1. Co2RhNi2Al5 (space group Amm2): GGA-PBEsol unit cell volume 237.7 Å³, number of atoms in the cell 20
2. P<sub>2</sub>Th (space group Pnma): r2SCAN+rVV10 unit cell volume (12 atoms) 261.6 Å³
3. GeSiS4 (space group I-4): HSE06 unit cell volume (12 atoms) 282.7 Å³
4. W6Mo (space group Fmmm): GGA-PBEsol cell volume V 438.0 Å³, number of formula units Z 4, volume per atom 15.64 Å³